{"compound": "hexagonal B3 Ru2", "space_group": "P6₃/mmc", "system": "V_B× defect, B-rich chemical potential, lattice site 2c, frac. coords. [1/3, 2/3, 0.25]", "method": "r2SCAN", "unrelaxed formation energy [eV]": 0.83, "change of net moment [μB]": 0.0}
{"compound": "orthorhombic C1 Ca1 Co2 Ge1", "space_group": "Cmcm", "method": "r2SCAN", "plasma frequency [eV]": 3.73, "rms Fermi velocity [×10⁵ m/s]": 4.06, "resistivity times mean free path [×10⁻¹⁶ Ω m²]": 15.0, "lowest plasma frequency [eV]": 3.41, "highest plasma frequency [eV]": 3.97, "resistivity times mean free path along best axis [×10⁻¹⁶ Ω m²]": 12.5}
{"compound": "orthorhombic Mg1 S4 Sc2", "space_group": "Pnma", "method": "r²SCAN+SOC", "valence spin splitting [meV]": 0.00, "valence spin splitting coefficient α [eV Å]": 0.00, "conduction spin splitting [meV]": 0.00, "conduction spin splitting coefficient α [eV Å]": 0.00}
{"compound": "tetragonal Au1 Cu2 Mg1", "space_group": "I4̄m2", "method": "WC", "volume [Å³ per atom]": 14}
{"compound": "tetragonal Hf1 Ru2 Sc1", "space_group": "P4/mmm", "method": "r2SCAN", "permittivity at 633 nm (ε1)": 7.2, "permittivity at 633 nm (ε2)": 19}
{"compound": "polar orthorhombic HfO₂", "space_group": "Pca2₁", "system": "(Sc_Hf–Ti_Hf) defect complex", "method": "HSE06", "remark": "the host may rearrange around Sc_Hf–Ti_Hf(+2); the host may rearrange around Sc_Hf(+1)", "binding energy (positive if they attract) (Sc_Hf(+1) + Ti_Hf(+1) → Sc_Hf–Ti_Hf(+2)) [eV]": 0.08}
{"compound": "pyrite-type OsTe₂", "experiment": "a = 6.37 Å (C2 (pyrite type))", "method": "r²SCAN+D3", "lattice constant a [Å]": 6.411}
{"compound": "orthorhombic Pd3 Rh1 Te2", "space_group": "Ibam", "method": "r2SCAN", "field gradient Vzz (Rh) [×10²¹ V/m²]": -4.27, "field gradient's asymmetry (Rh)": 0.38, "field gradient Vzz (Te) [×10²¹ V/m²]": -9.12, "field gradient's asymmetry (Te)": 0.37}